With PBE, we obtain for Si₂Ta (Fddd) a unit-cell volume of 354.7 Å³ and a number of formula units Z of 8.

Calculations on Sr2TiPtO6 (I4/m) with MACE-MPA-0 (machine-learned potential) yield a volume of the conventional unit cell of 251.1 Å³ and a number of atoms in the cell of 20.

Calculations on ThHfIr2 (P21/m) with r2SCAN yield a volume of the unit cell (8 atoms) of 165.1 Å³.

With PET-OMat-S (machine-learned potential), we obtain for In₄Pd (I4₁/a) a cell volume of 497.2 Å³ and a number of formula units Z of 4.